DFT results

Co3CuAl2 (space group P4mm), (110) surface, 3.9 Å thick
functional: DFT (PBEsol)
remark: doubtful
spin polarisation near the Fermi level: -32.64 %

NiCoAl4 (space group P3m1)
functional: DFT (PBEsol)
spin polarisation near the Fermi level: -8.82 %
largest single-site spin moment (m_max): 0.586 μ_B

Nb3Co (space group Pm-3n), at the lattice parameters of Nb3Rh
functional: r2SCAN meta-GGA
spin polarisation near the Fermi level: 8.26 %
largest single-site spin moment (m_max): 1.380 μ_B

Ta2Co3NiSi4 (space group P-4m2)
functional: vdW-DF-cx
spin polarisation near the Fermi level: 3.56 %
largest single-site spin moment (m_max): 0.312 μ_B